According to r2SCAN+rVV10, monoclinic Mg₅PbSe₆ (C2/m) has a cell volume V of 525.2 Å³, a number of atoms in the cell of 24 and a volume per atom of 21.88 Å³. According to GGA-PBEsol, Sr2NbTiO6 (P4/mmm) has a unit cell volume (10 atoms) of 124.1 Å³. At the r2SCAN+rVV10 level, Y2Ac3Te3 (P63/mcm) shows a volume of the conventional unit cell of 519.0 Å³ and a number of formula units Z of 2. According to r²SCAN, trigonal ScLi₂NaS₃ (P3m1) has a unit cell volume of 132.5 Å³ and a number of atoms in the cell of 7.